{"formula": "C5FeO5", "sg": "C2/c", "xc": "LDA+U", "unit cell volume [Å³]": 569.6, "number of atoms in the cell": 44}
{"formula": "KNp(SO4)2", "sg": "P-1", "xc": "r2SCAN+U", "unit cell volume [Å³]": 319.0, "number of formula units Z": 2}
{"formula": "CsRbSe", "sg": "P42/mmc", "xc": "DFT (r2SCAN)", "unit cell volume [Å³]": 282.7, "number of formula units Z": 2}
{"formula": "Cs2Co3Se4", "sg": "Ibam", "xc": "r2SCAN+rVV10", "volume of the unit cell (Z = 4) [Å³]": 968.8}
{"formula": "Pt2AgCu3", "sg": "Pm", "xc": "MACE-MPA-0 (machine-learned potential)", "cell volume (6 atoms) [Å³]": 85.90}
{"formula": "RbBiF6", "sg": "Fm-3m", "xc": "DFT (r2SCAN)", "unit-cell volume [Å³]": 881.3, "number of formula units Z": 4, "volume per atom [Å³]": 27.54}
{"formula": "Cs2MgO2", "sg": "Ibam", "xc": "DFT (r2SCAN)", "cell volume (20 atoms) [Å³]": 461.8}
{"formula": "SrTi2C2", "sg": "I4/mmm", "xc": "hybrid DFT (HSE06)", "conventional cell volume (Z = 2) [Å³]": 166.9}
{"formula": "V6CrGe", "sg": "P3", "xc": "DFT (r2SCAN)", "volume of the unit cell [Å³]": 313.6, "number of formula units Z": 3}
{"formula": "magnesium perchlorate (Mg(ClO4)2)", "sg": "R-3", "xc": "DFT (r2SCAN)", "conventional cell volume (hexagonal axes, 33 atoms) [Å³]": 450.4, "volume per atom [Å³]": 13.65}
{"formula": "GeMoO4", "sg": "Pc", "xc": "DFT (r2SCAN)", "cell volume (72 atoms) [Å³]": 730.8}
{"formula": "Pb4TeSe3", "sg": "Pm-3m", "xc": "PET-MAD-S 1.6 (machine-learned potential)", "unit-cell volume (8 atoms) [Å³]": 248.7}